Simulation summary

crystal  symmetry  theory  result
intermetallic Mn$_{6}$RuPt  P4/mmm  r2SCAN  minimum Mn–Mn interatomic distance 2.70 Å; nearest-neighbour Mn–Pt distance 2.70 Å; nearest-neighbour Mn–Ru distance 2.70 Å
ordered Cs$_{0.5}$K$_{0.5}$TlI$_{2}$  P2/m  r2SCAN+rVV10  nearest-neighbour Tl–I distance 3.46 Å; nearest-neighbour K–I distance 3.59 Å; nearest-neighbour Cs–I distance 3.70 Å
intermetallic YNiPdIn  F$\bar{4}$3m  r2SCAN  nearest-neighbour Ni–In distance 2.87 Å; nearest-neighbour Y–Ni distance 2.87 Å; nearest-neighbour Y–Pd distance 2.87 Å
Cs$_{3}$Ca$_{2}$I$_{7}$ (cesium calcium iodide)  I4/mmm  r2SCAN+rVV10  nearest-neighbour Ca–I distance 3.05 Å; nearest-neighbour Cs–I distance 3.77 Å
Fr$_{2}$RbCeCl$_{6}$ (francium rubidium cerium chloride)  Fm$\bar{3}$m  r2SCAN+U  nearest-neighbour Ce–Cl distance 2.75 Å; nearest-neighbour Rb–Cl distance 3.10 Å; nearest-neighbour Fr–Cl distance 4.14 Å
KCoBr2F  P21/m  r2SCAN+U+rVV10  nearest-neighbour Co–F distance 1.92 Å; nearest-neighbour K–F distance 2.51 Å; nearest-neighbour Co–Br distance 2.59 Å
Y2Ni4GaGe3  P-4m2  r2SCAN  nearest-neighbour Ni–Ge distance 2.32 Å; nearest-neighbour Ni–Ga distance 2.38 Å; nearest-neighbour Y–Ni distance 3.08 Å
MgGeO$_{3}$ (magnesium metagermanate)  Pbca  r2SCAN  nearest-neighbour Ge–O distance 1.71 Å; nearest-neighbour Mg–O distance 2.01 Å
LaRh  Pnma  r2SCAN  nearest-neighbour La–Rh distance 2.90 Å
intermetallic CaScGa$_{2}$Al$_{2}$  P$\bar{3}$m1  r2SCAN  nearest-neighbour Ga–Al distance 2.52 Å; nearest-neighbour Sc–Al distance 2.97 Å; nearest-neighbour Ca–Ga distance 3.21 Å
intermetallic Nd$_{2}$Rh$_{2}$In  P4/mbm  r2SCAN  minimum Rh–Rh interatomic distance 2.77 Å; nearest-neighbour Nd–Rh distance 2.89 Å; nearest-neighbour Rh–In distance 2.95 Å
Zn$_{3}$BeSe$_{4}$ (zinc beryllium selenide)  I$\bar{4}$2m  r2SCAN  nearest-neighbour Be–Se distance 2.25 Å; nearest-neighbour Zn–Se distance 2.44 Å